DFT results

r2SCAN run on a-Ni₄₈Mo₂₂Si₂₁P₉ (remark: a learned potential made the glass) finished: material density = 7.894 g/cm3, mean coordination = 11.723, mean nearest-neighbour bond distance = 2.569 Å, formation energy per atom = -0.307 eV per atom
r2SCAN+rVV10 run on VSn2Se4Te2 (C2/m) (remark: not the ground state) finished: D_calc = 6.132 g/cm3, average nearest-neighbor distance = 2.634 Å, a-axis lattice constant = 6.885 Å, b lattice parameter = 11.74 Å, lattice constant c = 5.764 Å, conventional unit cell angle β = 92.84 deg
r2SCAN run on ZnSiO3 (Fmmm) finished: D_calc = 2.97 g/cm3, E_hull (compound itself excluded from the hull) = 182 meV per atom, cohesive energy = 5.24 eV per atom [experiment: ZnSiO3 (ilmenite, R-3): density 5.253 g/cm³ (X-ray density, powder X-ray diffraction)]
r2SCAN run on hexagonal ScTaFe₄ (P6̄m2, no. 187) finished: D_calc = 8.90 g/cm3, E_hull (compound itself excluded from the hull) = 13 meV per atom, cohesive energy = 5.23 eV per atom, electronic DOS g(E_F) = 0.53 per eV per atom
r2SCAN run on orthorhombic Y₄BSe₃ (Cmmm, no. 65) finished: D_calc = 5.42 g/cm3, E_hull (compound itself excluded from the hull) = 12 meV per atom, cohesive energy = 5.49 eV per atom, electronic DOS g(E_F) = 0.25 per eV per atom
r2SCAN+rVV10 run on orthorhombic Cu₂HgIn₂S₅ (C222₁, no. 20) finished: D_calc = 5.47 g/cm3, E_hull (compound itself excluded from the hull) = 9 meV per atom, cohesive energy = 3.51 eV per atom
PBEsol run on monoclinic FePtCuNi₂ (Pm, no. 6), Pm-type order, 43% pairs of dissimilar atoms finished: D_calc = 11.97 g/cm3, average nearest-neighbor distance = 2.480 Å, a-axis lattice constant = 4.501 Å, b lattice parameter = 2.595 Å, lattice constant c = 10.37 Å, conventional unit cell angle β = 98.41 deg
r2SCAN run on monoclinic CsSbS₂ (P2₁/c, no. 14) finished: D_calc = 3.92 g/cm3, E_hull (compound itself excluded from the hull) = -22 meV per atom, cohesive energy = 3.16 eV per atom